crystal	space group	case	functional	remark	result
BaB2Se4	Cc	Nd atom occupying a Ba lattice site (Nd_Ba)	HSE	4f levels left out	(+/0) defect level above the top of the valence band 2.11 eV; (+/0) defect level below the bottom of the conduction band 0.82 eV; (0/−) defect level above the top of the valence band 2.41 eV; (0/−) defect level below the bottom of the conduction band 0.51 eV
CuTiPSe5	P-1	F atom occupying a Se lattice site (F_Se), site 2i at 0.28 0.44 0.67	r2SCAN+rVV10 with HSE06 band edges	-	(+/0) defect level above the top of the valence band 0.41 eV; (+/0) defect level below the bottom of the conduction band 0.52 eV; (0/−) defect level above the top of the valence band 0.64 eV; (0/−) defect level below the bottom of the conduction band 0.29 eV
cadmium telluride (CdTe)	-	defect pair of an As atom occupying a Te lattice site and an As atom occupying a Te lattice site (As_Te–As_Te)	r²SCAN	a lower state of As_Te–As_Te(-1) may be missing; a lower state of As_Te–As_Te(+1) may be missing	(+/−) defect level above the top of the valence band 0.14 eV
Al5C3N	P63/mmc	N vacancy	DD-RSH-CAM	further charges may be stable	(+/0) defect level above the top of the valence band 2.55 eV; (+/0) defect level below the bottom of the conduction band 0.02 eV
magnesium silicon phosphide (MgSiP2)	Pna21	C atom occupying a P lattice site (C_P), site 4a at 0.05 0.61 0.36	r2SCAN with HSE06 band edges	further charges may be stable	(0/−) defect level above the top of the valence band 0.35 eV; (0/−) defect level below the bottom of the conduction band 2.19 eV
LaSbS2Br2	P21/c	H interstitial (H_i)	HSE	-	(+/−) defect level above the top of the valence band 1.79 eV; (+/−) defect level below the bottom of the conduction band 1.20 eV
sodium triselenide (Na2Se3)	Pnma	F atom occupying a Se lattice site (F_Se), site 4c at 0.25 0.25 0.84	HSE	-	(+/−) defect level above the top of the valence band 0.39 eV; (+/−) defect level below the bottom of the conduction band 1.00 eV
amorphous Ga2O3	-	interstitial F, mean over sites	r²SCAN	the same calculation in HSE06 failed its lab check; a learned potential made the glass	(0/−) defect level above the top of the valence band 0.30 eV
low-temperature La2WO6	-	C atom occupying an O lattice site (C_O), site 4a at 0.17 0.3 0.25	HSE	further charges may be stable	(4+/2−) defect level above the top of the valence band 3.06 eV; (4+/2−) defect level below the bottom of the conduction band 1.69 eV
beta-SbO2	C2/c	Sb vacancy, site 4e at 0 0.21 0.25	r2SCAN with HSE06 band edges	-	(2−/3−) defect level above the top of the valence band 1.45 eV; (2−/3−) defect level below the bottom of the conduction band 2.06 eV
MgZn3S4	P-43m	Ni atom occupying a Mg lattice site (Ni_Mg)	r2SCAN with HSE06 band edges	-	(+/0) defect level above the top of the valence band 0.62 eV; (+/0) defect level below the bottom of the conduction band 2.95 eV; (0/−) defect level above the top of the valence band 2.56 eV; (0/−) defect level below the bottom of the conduction band 1.01 eV
Ag2InGaS4	I-4	vacancy on the Ag sublattice (V_Ag), site 2c at 0 0.5 0.25	DD-RSH-CAM	further charges may be stable	(+/−) defect level above the top of the valence band 0.29 eV; (+/−) defect level below the bottom of the conduction band 2.06 eV
MgHgTe2	I-42d	Mn atom occupying a Mg lattice site (Mn_Mg)	r2SCAN+rVV10 with HSE06 band edges	-	(+/0) defect level above the top of the valence band 0.04 eV; (+/0) defect level below the bottom of the conduction band 1.59 eV
beta-GeS2	P21/c	Ge vacancy, site 4e at 0.34 0.5 0.7	r2SCAN+rVV10 with HSE06 band edges	further charges may be stable	(2+/+) defect level above the top of the valence band 0.84 eV; (2+/+) defect level below the bottom of the conduction band 2.63 eV; (+/0) defect level above the top of the valence band 1.05 eV; (+/0) defect level below the bottom of the conduction band 2.42 eV; (0/2−) defect level above the top of the valence band 2.31 eV; (0/2−) defect level below the bottom of the conduction band 1.16 eV
Zn3Mo2O9	P21/m	H interstitial (H_i)	r2SCAN with HSE06 band edges	-	(+/0) defect level above the top of the valence band 3.38 eV; (+/0) defect level below the bottom of the conduction band 1.11 eV; (0/−) defect level above the top of the valence band 3.65 eV; (0/−) defect level below the bottom of the conduction band 0.84 eV
La2Cu2O2TeS	P4mm	Mg on La's site, site 1b at 0.5 0.5 0.27	r2SCAN with HSE06 band edges	-	(0/−) defect level above the top of the valence band 0.03 eV; (0/−) defect level below the bottom of the conduction band 2.27 eV